First-principles data

evGW0 from r²SCAN predicts that Ca<sub>2</sub>BaBr<sub>6</sub> [P-31m, No. 162] has a least direct gap by evGW0 of 7.78 eV.